Computed values

We ran DFT-PBEsol on Cd2Si2SbAs3 (C2) and found that its unit cell volume is 403.1 Å³ and its number of formula units Z is 2.
We ran r2SCAN+rVV10 on Ba1 O8 Tl4 V2 (I41/a) and found that its unit cell volume (Z = 4) is 1096 Å³.
When Ti (titanium) (Cmcm) is calculated with PET-MAD-S 1.6 (machine-learned potential), the unit cell volume is 69.80 Å³ and the number of atoms in the cell is 4.
We ran DFT-PBEsol on Ag1 Sc4 Zn5 (P4/mmm) and found that its volume of the conventional unit cell (10 atoms) is 173.6 Å³.
We ran RPBE on Bi2 P2 Se3 (R-3m) and found that its unit-cell volume (hexagonal axes) is 574.9 Å³ and its number of formula units Z is 3.
When 2H-cadmium diiodide is calculated with rVV10, the cell volume is 109.6 Å³, the number of atoms in the cell is 3 and the volume per atom is 36.53 Å³.
When Hf2NbBi (P4/mmm) is calculated with HISS, the cell volume (4 atoms) is 85.12 Å³.
When Au1 Si4 (Ccce) is calculated with DFT-r2SCAN, the unit-cell volume (20 atoms) is 325.0 Å³.
When P2 Ru2 Sr1 (I4/mmm) is calculated with SOGGA, the unit cell volume is 174.9 Å³, the number of atoms in the cell is 10 and the volume per atom is 17.49 Å³.
We ran PET-OMat-S (machine-learned potential) on Ag3AuSb4Te4 (Cm) and found that its conventional cell volume is 703.6 Å³ and its number of atoms in the cell is 24.
When Al1 V5 (Cmmm) is calculated with WC, the unit cell volume is 161.1 Å³ and the number of formula units Z is 2.
We ran r2SCAN+rVV10 on Cs1 F1 Sn15 Te15 (P1) and found that its conventional cell volume is 1055 Å³ and its number of atoms in the cell is 32.
When Hg1 In4 Sb4 Te1 (R3m) is calculated with SOGGA, the cell volume (hexagonal axes) is 1028 Å³ and the number of formula units Z is 3.
When TiB (I41/amd) is calculated with DFT-r2SCAN, the unit-cell volume is 169.0 Å³ and the number of atoms in the cell is 16.
We ran DFT-r2SCAN on Hf3O (Cmmm) and found that its volume of the unit cell (Z = 2) is 136.3 Å³ and its volume per atom is 17.04 Å³.
When Ca1 Ir1 Y2 (Pnma) is calculated with DFT-r2SCAN, the unit cell volume (Z = 4) is 441.1 Å³ and the volume per atom is 27.57 Å³.
When Au1 Bi3 (P4/mmm) is calculated with DFT-PBEsol, the volume of the conventional unit cell is 120.3 Å³, the number of formula units Z is 1 and the volume per atom is 30.09 Å³.
When Mn5 Mo1 V4 (P4/mmm) is calculated with DFT-PBEsol, the cell volume V (10 atoms) is 117.1 Å³ and the volume per atom is 11.71 Å³.
When Ga2 O5 Si1 (Cmcm) is calculated with DFT-HSE06, the unit-cell volume is 319.6 Å³ and the number of atoms in the cell is 32.
When Au1 La1 Sn1 (P63mc) is calculated with SevenNet-0 (machine-learned potential), the unit cell volume (6 atoms) is 160.9 Å³.
When In2AlAs3 (P3m1) is calculated with DFT-PBEsol, the unit-cell volume (Z = 1) is 158.2 Å³ and the volume per atom is 26.36 Å³.
We ran DFT-HSE06 on Mo3 O12 W1 (Pm) and found that its unit-cell volume is 224.7 Å³, its number of formula units Z is 1 and its volume per atom is 14.04 Å³.
When Ba2 Pd1 Sn3 (Fmmm) is calculated with DFT-r2SCAN, the conventional cell volume is 1594 Å³, the number of atoms in the cell is 48 and the volume per atom is 33.20 Å³.
We ran DFT-PBEsol on Ca2CuO3 (dicalcium cuprate) (Immm) and found that its unit cell volume (Z = 2) is 146.5 Å³.
When I1 Te1 Zr1 (Pmn21) is calculated with r2SCAN+rVV10, the volume of the unit cell is 767.8 Å³ and the number of atoms in the cell is 24.
We ran r2SCAN+D3(BJ) on I6 Nb1 Zr1 (P-31m) (remark: doubtful: the cells may be in different spin or electronic states, so their differences needn't come from the stated change) and found that its cell volume is 291.6 Å³ and its number of formula units Z is 1.
When alpha-VIr is calculated with B3LYP, the unit cell volume (8 atoms) is 112.6 Å³.
We ran vdW-DF-cx on delafossite silver indium oxide and found that its unit cell volume (hexagonal axes, 12 atoms) is 180.7 Å³.
When orthorhombic caesium sulphate is calculated with DFT-PBE, the volume of the conventional unit cell (28 atoms) is 601.7 Å³.
We ran DFT (LDA) on In1 Li1 (R-3m) and found that its unit-cell volume (hexagonal axes) is 118.6 Å³ and its number of atoms in the cell is 6.
We ran DFT-PBEsol on Ga1 In2 Sb3 (C2/m) and found that its unit cell volume is 618.2 Å³ and its number of atoms in the cell is 24.
When K1 Rb1 S5 (Cm) is calculated with DFT (LDA), the unit-cell volume (14 atoms) is 368.8 Å³.